Calculated properties

- InSe3 [P1, no. 1]: r2SCAN+rVV10 with HSE06 band edges EC − EF at the n-type dopability limit 0.46 eV